Compound, Symmetry, Functional, Remark, Result
cubic YbHf₇O₆N₆, Pa-3, r2SCAN, -, magnetic moment 0.00 μB per formula unit
rhombohedral BaSrTe₂, R-3m, PBE, -, magnetic moment 0.00 μB per formula unit
P2S2F3, Cm, r2SCAN+D4, -, total magnetic moment 0.00 μB/formula unit
cubic FeRuRhGe, F-43m, HSE12, -, magnetic moment 5.0 μB per formula unit
Li3SbSe4, P-42m, HSE06, -, net moment 0.00 μB per formula unit
tetragonal Fe₄Ir₂GaGe, P-4m2, HSE06, -, magnetic moment per formula unit 12.97 μB
C15 HfCo₂, -, LDA (VWN), -, total spin moment 0.52 μB/formula unit
FeMnLiNi, Pmmm, PBE, another spin order may be lower, net magnetic moment 6.99 μB per formula unit
cubic Mn₂FeSn, F-43m, TM, another spin order may be lower, magnetic moment 7.74 μB/formula unit
orthorhombic NiPt₂Ag₅, Cmmm, PBEsol+SOC, -, magnetic moment 0.46 μB/formula unit
CsCl-type MnPd, -, HSE06, not the ground state, magnetic moment per formula unit 4.85 μB
α-ZrNCl, Pmmn, r2SCAN, -, magnetic moment 0.00 μB per formula unit
hexagonal TaCoNi₄, P6/mmm, r2SCAN, -, magnetic moment 1.22 μB per formula unit
monoclinic RbCr₃P₅O₁₉, Cm, r2SCAN, another spin order may be lower, magnetic moment per formula unit 5.99 μB
trigonal SrMnWO₆, P312, LAK, -, magnetic moment 3.00 μB per formula unit
monoclinic NaSr₂TcO₆, P2₁/c, r2SCAN, -, magnetic moment 0.00 μB/formula unit
theta-Fe4Al13, C2/m, PBE+D3, -, magnetic moment 0.00 μB per formula unit
triclinic (AsClF₂)(AsCl₂F), P1, r2SCAN+rVV10, -, total spin moment 0.00 μB per formula unit
tetragonal YBi₂O₄Br, P4/mmm, r2SCAN, -, total spin moment 0.00 μB per formula unit
tetragonal CrGeSbO₆, P4₂nm, r2SCAN+U+rVV10, -, total spin moment 0.00 μB/formula unit
VFe3Mn2Ge2N2, Fmm2, r2SCAN, another spin order may be lower, total magnetic moment 11.35 μB/formula unit
Sc2ZrB4S, P-6m2, r2SCAN, -, total magnetic moment 0.00 μB/formula unit
Co9B2Ge4, I-42m, BEEF-vdW, -, magnetic moment per formula unit 5.30 μB
rhombohedral Si₂O₃F₂, R-3m, r2SCAN, -, net moment per formula unit 0.00 μB